Computed values

Calculations on Ni$_2$Cu$_7$ [P-31m] with DFT-LDA yield a D(E) averaged from about 0.4 eV below to about 0.4 eV above E$_F$ of 0.569 states/eV per atom.
With HSE06 hybrid DFT, we obtain for Mg2Sc2Zn [I4/mmm] a D(E) averaged from about 0.4 eV below to about 0.4 eV above E$_F$ of 0.556 states/eV per atom and a Γ-point frequency of the computational cell's topmost phonon branch of 247.0 cm⁻¹.
With HSE06 hybrid DFT, we obtain for W$_2$NiIr$_3$Co$_2$ [Pm] (remark: doubtful: the cells may be in different spin or electronic states, so their differences needn't come from the stated change) a D(E) averaged from about 0.4 eV below to about 0.4 eV above E$_F$ of 0.447 states/eV per atom and an energy of mixing ΔE$_{mix}$ (reference states: WIr$_2$Co and WNi$_2$Co, both in space group Ama2) of 167.8 meV/atom.
With AM05+U, we obtain for Ag2Ni2TeO6 [C2/m] a D(E) averaged from about 0.4 eV below to about 0.4 eV above E$_F$ of 0.147 states/eV per atom, a spin polarisation in the vicinity of the Fermi level of 32.91 % and a largest atomic spin magnetic moment of 1.736 Bohr magnetons.